Simulation summary

| Formula | Space group | Method | Result |
|---|---|---|---|
| V2Cr3Ru | R-3m | MACE-MPA-0 (machine-learned potential) | unit cell volume (hexagonal axes) 232.9 Å³; number of atoms in the cell 18 |
| CaMg9Fe2 | P6/mmm | GGA-PBEsol | unit cell volume 251.2 Å³; number of formula units Z 1 |
| Hf2Zr3Ir3H | P63/mcm | r²SCAN | cell volume V 312.1 Å³; number of formula units Z 2 |
| Ca9Te2Se | C2/m | HSE | cell volume 940.8 Å³; number of atoms in the cell 24; volume per atom 39.20 Å³ |
| CaMnIrGe2 | I-4m2 | GGA-PBEsol | conventional cell volume 172.1 Å³; number of atoms in the cell 10 |
| Y3ZnAlIn | I4/mmm | PET-OMat-S (machine-learned potential) | unit cell volume (Z = 4) 584.2 Å³; volume per atom 24.34 Å³ |
| NaHg | Cmmm | GGA-PBEsol | unit cell volume (8 atoms) 196.9 Å³ |
| AuLi2 | I41/amd | GGA-PBEsol | unit cell volume 358.9 Å³; number of atoms in the cell 24 |
| Ta5NiAl2 | I4/mcm | r²SCAN | conventional cell volume (Z = 4) 522.9 Å³; volume per atom 16.34 Å³ |
| WFeP | Pnma | GGA-PBEsol | unit cell volume (12 atoms) 141.7 Å³ |
| Ti6CoNi5 | C2/m | MACE-MPA-0 (machine-learned potential) | unit cell volume (24 atoms) 332.5 Å³ |
| Ti2O3F2 | Immm | r²SCAN | cell volume V 357.0 Å³; number of atoms in the cell 28 |